Calculated properties

According to r2SCAN with spin–orbit coupling, C3In2N6 in R-3c, no. 167 has a spin-orbit-induced spin splitting in the valence band of 0.00 meV, a valence-band spin-splitting constant of 0.00 eV Å, a spin splitting ΔCB of 0.00 meV and a spin-splitting parameter α of the conduction band of 0.00 eV Å.
At the r2SCAN with spin–orbit coupling level, Cl4CsNaSr in P21/m, no. 11 shows a spin-orbit-induced spin splitting in the valence band of 0.00 meV, a valence-band spin-splitting constant of 0.00 eV Å, a spin splitting ΔCB of 0.00 meV and a spin-splitting parameter α of the conduction band of 0.00 eV Å.
At the r2SCAN with spin–orbit coupling level, CoGaO6W in P42nm, no. 102 shows a spin-orbit-induced spin splitting in the valence band of 0.00 meV, a spin splitting ΔCB of 0.00 meV and a spin-splitting parameter α of the conduction band of 0.06 eV Å.
At the r2SCAN with spin–orbit coupling level, C2H6N2S in P-1, no. 2 shows a spin-orbit-induced spin splitting in the valence band of 0.00 meV, a valence-band spin-splitting constant of 0.00 eV Å, a spin splitting ΔCB of 0.00 meV and a spin-splitting parameter α of the conduction band of 0.00 eV Å.